According to r2SCAN+rVV10, BC:H glass (28 at.% B, 65 at.% C and 7 at.% H, density 3.063 g/cm³) (remark: a learned potential made the glass; the glass is under strong stress; this method failed its lab check; its conductivities tend to be low) has an Allen-Feldman thermal conductivity at 300 K of 2.05 W/m-K and a thermal diffusivity coefficient at 300 K of 0.884 mm²/s.